Calculated properties

compound  space group  system  theory  remark  result
UCoGa5  P4/mmm  -  PET-OMat-S (machine-learned potential)  without LO-TO splitting  top zone-centre optical mode 246 1/cm
Ge2SiO6  Ibam  -  DFT-r2SCAN  -  energy above the ground-state hull 76 meV/atom; E_coh 5.42 eV/atom; theoretical density 3.30 g/cm^3
Mg2MnReN4  I-42m  -  DFT-r2SCAN  -  μ0M 0.46 T; spin polarization at the Fermi level -99 %
Rb4Ca3H10  I4/mmm  -  DFT-r2SCAN  -  one-dimensional rms displacement of Rb atoms at 298 K 0.154 Å; one-dimensional rms displacement of Ca atoms at 298 K 0.108 Å; one-dimensional rms displacement of H atoms at 298 K 0.210 Å
TiCuGa2  C2/m  -  SOGGA11  -  calculated E_gap 0.0 eV
gold(100)/potassium peroxide (010) stack  -  -  r²SCAN+rVV10 with HSE06 band edges  this method failed a lab check: a barrier's change between two metals on one substrate  electron barrier height 3.27 eV; hole barrier height 0.967 eV
BiTa7O19  P-6c2  Nd on Bi's site, in the growth that favours it most  r²SCAN with HSE06 band edges  further charges may be stable  formation energy at the VBM for charge state 0 0.03 eV
TiRh6Ga  P4/mmm  -  DFT-r2SCAN  -  PDOS(EF) of titanium 3d orbitals per eV per atom of Ti 0.44; PDOS(EF) of rhodium 4d orbitals per eV per atom of Rh 0.80; PDOS(EF) of gallium 4s orbitals per eV per atom of Ga 0.20; PDOS(EF) of gallium 4p orbitals per eV per atom of Ga 0.088